Calculated properties

With r²SCAN+U, we obtain for CeAsO3 in P21/m an elastic constant (C46) of 3.4 GPa.
With r2SCAN meta-GGA, we obtain for MoPt6Zn in P4/mmm an elastic constant (C11) of 358 GPa, an elastic constant (C12) of 205 GPa, an elastic constant (C13) of 207 GPa, an elastic constant (C33) of 345 GPa, an elastic constant (C44) of 116 GPa and an elastic constant (C66) of 121 GPa.
Calculations on Na2P2S6Tl2 in C2/m with r²SCAN+rVV10 yield an elastic constant (C44) of 8.5 GPa, an elastic constant (C55) of 10.3 GPa, an elastic constant (C66) of 8.8 GPa, an elastic constant (C15) of -9.3 GPa, an elastic constant (C25) of 6.5 GPa and an elastic constant (C35) of -1.3 GPa.
With r2SCAN meta-GGA, we obtain for CuS2Sc in C2/m an elastic constant (C46) of -11.4 GPa.
With r2SCAN meta-GGA, we obtain for BaO8Te3 in C2/c an elastic constant (C46) of 2.3 GPa.
Calculations on AlCuLa3 in C2/m with r2SCAN meta-GGA yield an elastic constant (C46) of 5.7 GPa.
Calculations on Sr4NiRuO8 in Cmmm with r²SCAN+U yield an elastic constant (C11) of 223 GPa, an elastic constant (C12) of 73.8 GPa, an elastic constant (C13) of 85.2 GPa, an elastic constant (C22) of 234 GPa, an elastic constant (C23) of 71.2 GPa and an elastic constant (C33) of 222 GPa.
With r2SCAN meta-GGA, we obtain for rock-salt SSc an elastic constant (C11) of 255 GPa, an elastic constant (C12) of 33.4 GPa and an elastic constant (C44) of 37.5 GPa.